| crystal | symmetry | theory | remark | result |
|---|---|---|---|---|
| Pd3Ru3Ta2 | Pmmm | DFT (r2SCAN) | - | unit-cell volume (8 atoms) 118.1 Å³; volume per atom 14.76 Å³ |
| RhPd3 | Pmmn | HSEsol | doubtful | unit-cell volume (Z = 2) 114.8 Å³; volume per atom 14.35 Å³ |
| HfSiY2 | Pbcm | DFT (r2SCAN) | - | unit-cell volume 1615 Å³; number of atoms in the cell 64 |
| BiOY | P4/nmm | r2SCAN+rVV10 | - | unit-cell volume (72 atoms) 1605 Å³; volume per atom 22.29 Å³ |
| B2CScZr | R3m | DFT (r2SCAN) | - | unit-cell volume (hexagonal axes, 15 atoms) 170.4 Å³; volume per atom 11.36 Å³ |
| NdSiTe | P4/nmm | r2SCAN+rVV10 | - | unit-cell volume 158.6 Å³; number of formula units Z 2 |
| CuNi | I4_1/amd | DFT (PBEsol) | - | unit-cell volume (Z = 4) 86.20 Å³ |
| LaO6Y3 | Ia-3 | hybrid DFT (HSE06) | - | unit-cell volume 1252 Å³; number of atoms in the cell 80 |
| AlCaHSi | P3m1 | DFT (r2SCAN) | - | unit-cell volume 69.72 Å³; number of formula units Z 1 |
| AgAlZr | Cmcm | DFT (r2SCAN) | - | unit-cell volume (12 atoms) 221.1 Å³; volume per atom 18.42 Å³ |
| Mg3O8Si2Zn | Cm | hybrid DFT (HSE06) | - | unit-cell volume 244.4 Å³; number of formula units Z 2 |
| S3SiZn | R-3 | optPBE-vdW | - | unit-cell volume (hexagonal axes, 30 atoms) 568.6 Å³ |
| Sc5Al3N8 | C2/m | PET-OMat-S (machine-learned potential) | - | unit-cell volume (32 atoms) 333.6 Å³; volume per atom 10.43 Å³ |
| hcp In | P63/mmc | DFT (r2SCAN) | - | unit-cell volume 53.03 Å³; number of atoms in the cell 2 |
| H6Hf2Te3Zr | Cm | HISS+SOC | - | unit-cell volume (24 atoms) 330.1 Å³ |
| Ta3Te | Pm-3n | LAK | - | unit-cell volume (Z = 2) 151.8 Å³ |
| metallic silver | - | PET-OMat-S (machine-learned potential) | - | unit-cell volume (4 atoms) 71.46 Å³ |
| Hf2O6PbSr | Fm-3m | SevenNet-l3i5+D3(BJ) (machine-learned potential) | - | unit-cell volume (40 atoms) 562.6 Å³ |
| GaIn5N3Sb3 | Pmm2 | DFT (r2SCAN) | - | unit-cell volume (12 atoms) 276.7 Å³ |
| Li2O2 | P-6m2 | DFT (r2SCAN) | - | unit-cell volume (4 atoms) 32.76 Å³; volume per atom 8.190 Å³ |
| Pt2Se3Te | P3m1 | PBE+D3(BJ) | - | unit-cell volume (6 atoms) 124.1 Å³ |
| HfO6Pb2Sn | P4/m | MACE-MPA-0 (machine-learned potential) | - | unit-cell volume (Z = 1) 140.7 Å³ |
| C5Si3VW | P3m1 | DFT (r2SCAN) | - | unit-cell volume (10 atoms) 111.0 Å³ |
| LaPd2Ga | R-3m | DFT (r2SCAN) | - | unit-cell volume (hexagonal axes) 248.7 Å³; number of formula units Z 3 |
| FLuO2Pb | Pnma | r2SCAN+rVV10 | - | unit-cell volume (Z = 4) 312.4 Å³ |
| WO3 | P4/nmm | TPSS | - | unit-cell volume (Z = 2) 113.7 Å³ |
| Pb6Se7Sn | I4/mmm | DFT (PBE) | - | unit-cell volume 833.0 Å³; number of formula units Z 2 |
| mercury difluoride | Fm-3m | PET-OMATPES (a learned potential that was trained on r2SCAN), at its own relaxed structure and not DFT's | - | unit-cell volume 171.7 Å³; number of atoms in the cell 12 |
| Ba2La2MnO6 | I4/mmm | DFT (PBEsol) | - | unit-cell volume 361.4 Å³; number of formula units Z 2 |
| CdPb3S4 | C2/m | PET-OMAD-S (machine-learned potential) | - | unit-cell volume (16 atoms) 386.1 Å³ |
| SmPt2In | P63/mmc | DFT (PBE) | - | unit-cell volume 169.7 Å³; number of formula units Z 2 |
| Ba2Ca2GaSn | P-1 | hybrid DFT (HSE06) | - | unit-cell volume (12 atoms) 457.8 Å³ |